Calculations on the osmium oxide Os2O5 (C2/c) with r2SCAN meta-GGA yield an average Bader volume of Os of 10.7 Å³ and an average Bader volume of O of 10.9 Å³.
With r2SCAN meta-GGA, we obtain for CrB (Cmcm) an average Bader volume of Cr of 8.7 Å³ and an average Bader volume of B of 7.9 Å³.
With r2SCAN meta-GGA, we obtain for the calcium yttrium sulfide CaY2S4 (Pnma) a wavenumber of the most intense infrared band of 192 cm-1, an intensity of the strongest IR band of 528 km/mol, a total integrated IR intensity of 3806 km/mol and an ωLO,max of 353 cm-1.
Calculations on the point defect Zn(i) in zinc rhodium fluoride ZnRhF5 (C2/c) (in the growth that favours it most) with r2SCAN with HSE06 band edges (remark: further charges may be stable) yield an E_form (EF at midgap) of 1.49 eV.
With r2SCAN+U, we obtain for the nickel indium tin oxide NiIn2SnO6 (R3) (at 600 K) a phonon thermal conductivity along the a axis of 5.2 W/mK, a LTC along the b-axis of 5.2 W/mK and a κ_lat (c axis) of 5.1 W/mK.
With HSE06 + SOC, we obtain for holes in Na2PtC2 (P-3m1) a S at carrier concentration 1e+18 cm⁻³ and T = 900 K of -74 uV/K, a S at carrier concentration 1e+19 cm⁻³ and T = 900 K of 386 uV/K, a S at carrier concentration 1e+20 cm⁻³ and T = 900 K of 355 uV/K and a S at carrier concentration 1e+21 cm⁻³ and T = 900 K of 163 uV/K.
With Stillinger-Weber (force field), we obtain for Zn3Cd2SeSTe3 (Cm) an average volume per atom of 27 Å3/atom.
With r2SCAN meta-GGA, we obtain for the Ti-Au-Al compound Ti3Au4Al2 (P-3m1) an average Bader volume of Ti of 11.2 Å³, an average Bader volume of Au of 24.0 Å³ and an average Bader volume of Al of 9.8 Å³.
With r2SCAN meta-GGA, we obtain for Cd2SnGeP4 (Ama2) a D(E) averaged from about 0.4 eV below to about 0.4 eV above EF of 0.151 states/eV per atom.
Calculations on the indium chromium fluoride InCr2F6 (C2) with r2SCAN + SOC yield an anisotropy constant K of 0.48 MJ/m³ and a magnetocrystalline anisotropy energy of 0.22 meV per magnetic atom.
With r2SCAN meta-GGA, we obtain for full-Heusler AlCrCo2 a bulk modulus K of 216 GPa.
Calculations on CdIrNiPb (F-43m) with DFT (PBEsol) yield a formation enthalpy of 0.3 eV per atom.
Calculations on the magnesium germanide Mg4Ge (P4/nmm) with vdW-DF-cx yield an average volume per atom of 23 Å3/atom.
With r2SCAN+rVV10, we obtain for the potassium thallium oxide KTlO (C2/m) (at 300 K) an intragrain lattice thermal conductivity along a for a grain size of 100 nm of 0.90 W/mK, an intragrain lattice thermal conductivity along b for a grain size of 100 nm of 2.9 W/mK and a κL along c in a single 100 nm grain of 1.3 W/mK.
With r2SCAN meta-GGA, we obtain for the sodium lithium rhodium fluoride NaLi2RhF6 (R3) a me* (∥ ab) of 16 mₑ and a me*[001] of 14 mₑ.
Measurements on MnCO3 (R-3c) find a = 4.771, c = 15.664 Å (calcite type) and a density of 3.7 g/cm³ (rhodochrosite, at STP). Calculations on rhodochrosite (MnCO3) (R-3c) with r2SCAN meta-GGA yield a lattice parameter along the a axis of 4.775 Å, a lattice parameter c of 15.51 Å, a mass density of 3.739 g/cm3, an average nearest-neighbor distance ⟨dNN⟩ of 1.470 Å, a min. O–1NN distance of 1.292 Å and a longest O–X distance (X = first-shell neighbor) of 1.292 Å.